Calculated properties

We ran r2SCAN+rVV10 on Fr4IBr3 in Cmmm and found that its valence-band separation Ev1 − Ev2 is 0.00 eV.